Simulation summary

formula, space group, case, theory, remark, result
rhombohedral As1 Ca2 Ni3, No. 166, -, DFT-r2SCAN, -, cell parameter a 5.189 Å; cell parameter along the c axis 12.24 Å; D_calc 5.779 g/cc; mean nearest-neighbour distance 2.678 Å; shortest bond length from As to its first coordination sphere 2.531 Å; largest As–ligand distance in the first coordination shell 2.531 Å
tetragonal Ga3 La2 Pt4 Si1, No. 115, -, DFT-r2SCAN, -, occupation n_5d per La atom 2.1; barycentre of the filled part of the La 5d band referenced to the Fermi energy -2.82 eV; occupation n_4f per La atom 0.2; barycentre of the filled part of the La 4f band referenced to the Fermi energy -2.08 eV; occupation n_5d per Pt atom 8.9; barycentre of the filled part of the Pt 5d band referenced to the Fermi energy -3.73 eV
Fe3Ir8, C2/m, -, DFT-r2SCAN, -, Fermi-level DOS projected onto Fe 3d orbitals (per eV per Fe atom) 0.57; Fermi-level DOS projected onto Ir 5d orbitals (per eV per Ir atom) 0.63
tetragonal Au1 Ni3 Sb4 Sr2, No. 115, -, DFT-r2SCAN, -, unscreened plasma frequency 3.90 eV; Fermi velocity vF (rms) 5.49 ×10⁵ m/s; ρ·λ 18.8 ×10⁻¹⁶ Ω m²; lowest plasma frequency ωp 3.32 eV; maximum Drude plasma frequency 4.15 eV; resistivity–mean free path product along the best axis 16.5 ×10⁻¹⁶ Ω m²
AgCuAl2S4, I-42m, at 300 K, DFT-r2SCAN, -, 50% quantile of the κL-weighted phonon frequency distribution for a 100 nm grain size 117 1/cm; 90% quantile of the κL-weighted phonon frequency distribution for a 100 nm grain size 233 1/cm
rhombohedral nickel monoxide, No. 166, -, TM, -, electron effective mass 0.98 m_e
tetragonal F1 Mg2 N1, No. 141, p-type transport, HSE06 with spin–orbit coupling, -, S at carrier concentration 1e+18 cm⁻³ and T = 600 K 766 μV K⁻¹; S at carrier concentration 1e+19 cm⁻³ and T = 600 K 568 μV K⁻¹; S at carrier concentration 1e+20 cm⁻³ and T = 600 K 369 μV K⁻¹; S at carrier concentration 1e+21 cm⁻³ and T = 600 K 174 μV K⁻¹
FrLi3S2, P-3m1, -, HSE06+BSE, -, EB of the lowest-lying direct exciton 0.939 eV; lowest photon energy hν with α ≥ 10 μm⁻¹ 2.795 eV; reflectance at 589 nm 12.30 %; RI at 589 nm 2.080
"tetragonal AlInAs₂(001) [zincblende (100)]/cubic InP(100) junction, coincidence cell 2", -, -, r²SCAN+rVV10, not checked against measurements, valence band step from InP to AlInAs₂ 0.18 eV; conduction band step from InP to AlInAs₂ 0.26 eV
orthorhombic Br3 Cd1 H4 N1, No. 62, -, r²SCAN+rVV10, -, hull distance 0.0 meV/atom; crystal binding energy relative to isolated atoms 2.96 eV atom⁻¹; D_calc 4.05 g/cc
hexagonal Bi2 La6 Mn1, No. 189, -, r²SCAN+rVV10, -, density of states at the Fermi energy 0.66 per eV per atom
DyAl3, R-3m, -, DFT-r2SCAN, -, occupation n_5d per Dy atom 2.6; barycentre of the filled part of the Dy 5d band referenced to the Fermi energy -2.32 eV; occupation n_3p per Al atom 2.0; barycentre of the filled part of the Al 3p band referenced to the Fermi energy -3.23 eV